* Ru2GeTa [P4/mmm]: r2SCAN (remark: doubtful) V/N 15 Å³/atom
* LuTe [#187]: r2SCAN+rVV10, from the optical spectrum ħω_p (Drude) 2.96 eV